Computed values

1. Zr6AuIn [Pm-3]: r2SCAN ⟨V_Bader⟩(Zr) 18.9 Å^3, ⟨V_Bader⟩(Au) 30.2 Å^3, ⟨V_Bader⟩(In) 28.4 Å^3
2. ThSc2Co [Cmcm]: r²SCAN+rVV10 mean surface energy of the equilibrium morphology 1.421 J/m², percentage of total facet area from the dominant form in the equilibrium morphology 22 %, flatness of the Wulff construction 1.08, elongation of the Wulff polyhedron 1.14, sphericity of the Wulff shape 0.94, formation energy at a particle size of 5 nm 0.144 eV atom⁻¹